DFT results

| crystal | space group | functional | electron occupation of the 6d subshell per protactinium atom | occupied Pa 6d band center relative to the valence band maximum [eV] | electron occupation of the 5f subshell per protactinium atom | occupied Pa 5f band center relative to the valence band maximum [eV] | electron occupation of the 2p subshell per oxygen atom | occupied O 2p band center relative to the valence band maximum [eV] |
|---|---|---|---|---|---|---|---|---|
| PaOSeI | R3m | r2SCAN+rVV10 | 2.0 | -3.90 | 1.6 | -2.34 | 4.5 | -4.80 |